First-principles data

[r2SCAN meta-GGA] SrClBr (space group P4/nmm): unit cell volume (Z = 2) = 187.2 Å³, volume per atom = 31.20 Å³
[r²SCAN+U] double perovskite La₂MgMnO₆: volume of the conventional unit cell (20 atoms) = 234.0 Å³
[PET-OMat-S (machine-learned potential)] RuNi5 (space group Cmmm): cell volume V = 135.9 Å³, number of formula units Z = 2
[DFT (PBEsol)] SnSi3Ge4 (space group Amm2): unit cell volume = 378.4 Å³, number of formula units Z = 2
[r²SCAN+rVV10] Y₂In₃PaTe₆ (space group C2/m): unit cell volume = 805.0 Å³, number of formula units Z = 2, volume per atom = 33.54 Å³
[r²SCAN+rVV10] Ge₂Te (space group P3̄m1): volume of the unit cell = 236.7 Å³, number of formula units Z = 3
[r²SCAN+rVV10] LiTaMoO₆ (space group P2₁2₁2): volume of the unit cell = 206.5 Å³, number of atoms in the cell = 18
[DFT (PBEsol)] CsV14S4 (space group P4/mmm): cell volume (19 atoms) = 297.0 Å³, volume per atom = 15.63 Å³